PdNi intermetallic in R-3m, no. 166 / r2SCAN+rVV10 / density of states within about 0.4 eV of the Fermi level: 0.687 states/eV per atom / spin polarisation near the Fermi level: -53.43 % / largest spin moment on one atom: 1.024 μB
calcium silver germanide Ca<sub>2</sub>Ag<sub>2</sub>Ge in C2/c, no. 15 / r2SCAN meta-GGA / mean Bader basin volume (Ca): 14.7 Å³ / mean Bader basin volume (Ag): 26.8 Å³ / mean Bader basin volume (Ge): 31.0 Å³
BaSr2In3 in P4/mmm / r2SCAN meta-GGA / resistivity times mean free path along worst axis: 19.4 ×10⁻¹⁶ Ω m²
cerium ruthenium phosphide Ce<sub>5</sub>Ru<sub>19</sub>P<sub>12</sub> in P-62m, no. 189 / r2SCAN meta-GGA / volume: 15 Å³ per atom
CaNiUS3 in Cmcm / r2SCAN meta-GGA / mean Bader basin volume (Ca): 13.7 Å³ / mean Bader basin volume (Ni): 12.9 Å³ / mean Bader basin volume (U): 19.3 Å³ / mean Bader basin volume (S): 25.2 Å³
copper arsenide CuAs<sub>10</sub> in P-1, no. 2 / r2SCAN+rVV10 / electrons per atom (filled shells, Cu 3d): 9.7 / band centre from the valence band top (filled shells, Cu 3d): -2.71 eV / electrons per atom (filled shells, As 4s): 1.7 / band centre from the valence band top (filled shells, As 4s): -10.92 eV / electrons per atom (filled shells, As 4p): 3.3 / band centre from the valence band top (filled shells, As 4p): -3.66 eV
CuZnMo2O8 in P1 / r2SCAN meta-GGA / volume: 14 Å³ per atom
W<sub>24</sub>Mo<sub>7</sub>Sn intermetallic in Fm-3m, no. 225 / GGA-PBEsol / bulk modulus: 307 GPa
gallium titanium fluoride Ga<sub>2</sub>TiF<sub>6</sub> in C2/m, no. 12 / r2SCAN+U+rVV10 / nearest neighbours (Ti–F): 1.87 Å / nearest neighbours (Ga–F): 2.16 Å
strontium nickel boride SrNi<sub>3</sub>B in Imma, no. 74, (0 1 1) slab / the study of a molecule's splitting in DFT (r2SCAN, on a path from the gas that only a learned potential relaxed) (remark: on (011)) / barrier to splitting gaseous H2S in r2SCAN: 0.00 eV
Nb3PSe3 in P63/m / r2SCAN meta-GGA / interband ε2 (0.5 eV): 33 / interband ε2 (0.75 eV): 19 / interband ε2 (1 eV): 19 / interband ε2 (1.25 eV): 22 / interband ε2 (1.5 eV): 23 / interband ε2 (2 eV): 11
Ru<sub>2</sub>BiPb<sub>3</sub> intermetallic in C2/m, no. 12 / r2SCAN meta-GGA / energy of formation: 0.2 eV per atom
melt-quenched amorphous (Bi<sub>2</sub>O<sub>3</sub>)<sub>0.7</sub>(Ta<sub>2</sub>O<sub>5</sub>)<sub>0.3</sub> / r2SCAN with HSE06's shift (remark: a learned potential made the glass) / calculated Tauc gap: 3.636 eV / refractive index at 633 nm: 2.312
lithium thallium molybdenum fluoride LiTlMoF<sub>6</sub> in P312, no. 149 / PET-OMat-S (machine-learned potential) / lowest optical phonon at the zone centre (negative if imaginary): 42.76 cm⁻¹
C<sub>6</sub>H<sub>4</sub>F<sub>2</sub> in P2<sub>1</sub>/c, no. 14 / r2SCAN+rVV10 / mean electron mass: 2.90 electron masses
Ti<sub>8</sub>GeSi<sub>7</sub> in P-1, no. 2, temperature: 300 K / r2SCAN meta-GGA (remark: metallic, and in good metals electrons carry most of the heat; the lattice part leaves out scattering by electrons, so may be too high) / lattice thermal conductivity (a): 16 W/(m K) / lattice thermal conductivity (b): 15 W/(m K) / lattice thermal conductivity (c): 16 W/(m K)